Calculated properties

Q: What does rev-vdW-DF2 give for ZrSn3S3Se5 (P3m1)?
A: The cell volume V (Z = 1) is 298.1 Å³.

Q: What does SevenNet-l3i5 (machine-learned potential) give for MoSi2C3 (P3m1)?
A: The cell volume V (12 atoms) is 135.9 Å³ and the volume per atom is 11.32 Å³.

Task: estimate the r2SCAN+SOC result for Sc2Cd (Cmcm).
Answer: cell volume V (12 atoms) 273.9 Å³

Q: What does DFT (PBEsol) give for spinel ZnGa2O4 (#227)?
A: The cell volume V (56 atoms) is 587.4 Å³.

Q: What does DFT (PBEsol) give for cubic Al4AsP3 (#215)?
A: The cell volume V is 168.4 Å³, the number of formula units Z is 1 and the volume per atom is 21.05 Å³.

Q: What does DFT (r2SCAN) give for cubic Ni7O8 (#225)?
A: The cell volume V (Z = 4) is 562.8 Å³ and the volume per atom is 9.380 Å³.

Task: estimate the DFT (r2SCAN) result for tetragonal Ti4Mo3 (#139).
Answer: cell volume V 228.2 Å³ and number of formula units Z 2

Q: What does MACE-MPA-0 (machine-learned potential) give for tetragonal Hf2AgAuCu8 (#115)?
A: The cell volume V (12 atoms) is 168.5 Å³.

Task: estimate the DFT (r2SCAN) result for tetragonal CaGeN (#129).
Answer: cell volume V 95.16 Å³, number of atoms in the cell 6 and volume per atom 15.86 Å³

Task: estimate the DFT (r2SCAN) result for CrB4 (Pnnm).
Answer: cell volume V 72.90 Å³, number of formula units Z 2 and volume per atom 7.290 Å³

Q: What does vdW-DF-C09 give for tetragonal InSi2PO8 (#119)?
A: The cell volume V is 237.7 Å³, the number of formula units Z is 2 and the volume per atom is 9.904 Å³.

Q: What does MACE-MPA-0 (machine-learned potential) give for tetragonal HfZr5Cu10 (#139)?
A: The cell volume V is 513.1 Å³ and the number of atoms in the cell is 32.

Q: What does DFT (r2SCAN) give for cubic ThIrBi (#216)?
A: The cell volume V (12 atoms) is 318.3 Å³ and the volume per atom is 26.52 Å³.

Q: What does r2SCAN+D4 give for trigonal Ti2PTe2 (#164)?
A: The cell volume V is 112.2 Å³, the number of atoms in the cell is 5 and the volume per atom is 22.45 Å³.

Q: What does r2SCAN+rVV10 give for monoclinic MnI2 (#12)?
A: The cell volume V (6 atoms) is 200.3 Å³ and the volume per atom is 33.38 Å³.

Q: What does MACE-MPA-0 (machine-learned potential) give for CaPbSn2O6 (P4/mmm)?
A: The cell volume V (10 atoms) is 136.6 Å³.

Task: estimate the PET-OMat-S (machine-learned potential) result for MoAs (P63/mmc).
Answer: cell volume V 65.12 Å³ and number of formula units Z 2

Q: What does DFT (r2SCAN) give for hexagonal Mg2Sn3O8 (#186)?
A: The cell volume V is 315.1 Å³ and the number of formula units Z is 2.

Q: What does DFT (r2SCAN) give for trigonal Ti2Ni12Si7 (#147)?
A: The cell volume V (21 atoms) is 247.6 Å³.

Q: What does DFT (r2SCAN) give for monoclinic Ca3Rh2Si4 (#12)?
A: The cell volume V is 352.3 Å³ and the number of atoms in the cell is 18.

Q: What does DFT (r2SCAN) give for orthorhombic CaCo2B2 (#70)?
A: The cell volume V (Z = 8) is 477.2 Å³ and the volume per atom is 11.93 Å³.

Q: What does hybrid DFT (HSE06) give for NaNbSe2 (P63/mmc)?
A: The cell volume V (8 atoms) is 161.3 Å³.

Q: What does DFT (r2SCAN) give for cubic RbCaF3 (#221)?
A: The cell volume V is 87.95 Å³, the number of atoms in the cell is 5 and the volume per atom is 17.59 Å³.

Q: What does MACE-MPA-0 (machine-learned potential) give for Fe4Co2PtNi (C2/m)?
A: The cell volume V (16 atoms) is 195.9 Å³.